formula	symmetry	system	method	result
Ag4Nb	I4/m	-	DFT-HSE06	density of states within about 0.4 eV of the Fermi energy 0.613 states/eV per atom; frequency of the highest optical mode at Γ in the computed cell 179.8 cm^-1
nine-layer rhombohedral RuBaO3	-	As atom occupying a Ru lattice site (site 2 of 2), on 1 of 6 sublattice sites	DFT (LDA)	density of states within about 0.4 eV of the Fermi energy 0.555 states/eV per atom